Simulation summary

We ran HSEsol on LiLaSe2 (space group R-3m, #166) and found that its unit cell volume (hexagonal axes) is 300.8 Å³ and its number of formula units Z is 3. When In5P4Sb (space group Imm2, #44) is calculated with r²SCAN+D4, the conventional cell volume is 542.9 Å³, the number of formula units Z is 2 and the volume per atom is 27.14 Å³. We ran PBE+D3 on Cl2·H2O (space group P2_1, #4) and found that its unit cell volume is 177.6 Å³ and its number of formula units Z is 2. We ran r²SCAN+rVV10 on Rh2ZrS5 (space group Cmcm) and found that its volume of the unit cell is 545.0 Å³ and its number of atoms in the cell is 32. When MoAlB MAB phase is calculated with DFT-r2SCAN, the cell volume (Z = 4) is 138.6 Å³. We ran r²SCAN+rVV10 on KCaGeBr5 (space group C2/c, #15) and found that its cell volume (32 atoms) is 1089 Å³. When Nb2C (space group P-3m1, #164) is calculated with LAK, the unit cell volume (Z = 1) is 44.13 Å³. We ran DFT-HSE06 on In3AsS3 (space group Cm, #8) and found that its cell volume V (14 atoms) is 397.2 Å³ and its volume per atom is 28.37 Å³. When KLi3Np2S6 (space group C2/m, #12) is calculated with DFT-r2SCAN, the conventional cell volume is 570.7 Å³ and the number of formula units Z is 2. We ran optB88-vdW on C14H10 (space group P2_1, #4) and found that its unit cell volume is 438.1 Å³ and its number of atoms in the cell is 48. When BaSnHf2O6 (space group P4/mmm) is calculated with DFT-PBEsol, the volume of the conventional unit cell is 142.0 Å³ and the number of atoms in the cell is 10. We ran MACE-MPA-0 (machine-learned potential) on BTaO4 (space group F-43m, #216) and found that its unit cell volume (24 atoms) is 452.7 Å³. We ran DFT-r2SCAN on Ir3Sn4I2 (space group P-3m1, #164) and found that its cell volume V is 234.2 Å³, its number of formula units Z is 1 and its volume per atom is 26.02 Å³. We ran DFT-r2SCAN on Ta2Ni (space group I4/mmm, #139) and found that its unit cell volume (Z = 2) is 92.86 Å³. When WMoS3Se (space group P3m1, #156) is calculated with PBE+D3(BJ), the volume of the conventional unit cell is 107.3 Å³ and the number of formula units Z is 1. We ran DFT-PBEsol on Ag2GaAlS4 (space group Fmm2, #42) and found that its unit cell volume (32 atoms) is 665.2 Å³ and its volume per atom is 20.79 Å³.